crystal & space group & functional & result \\
\hline
Li₂ThSnCl₈ & P1̄, no. 2 & r2SCAN+rVV10 & density of states effective mass for electrons 7.7 m_0; effective density of states for electrons at T = 300 K 5.4e+20 cm⁻³; E_CB2 − E_CB1 0.03 eV; hole effective mass mh* 2.5 m_0; mh* (DOS) 4.8 m_0; 300 K effective density of valence-band states NV 2.6e+20 cm⁻³ \\
Tl2Ce2TiS6 & C2/m & HSE06 & computed minimum direct band gap 1.77 eV \\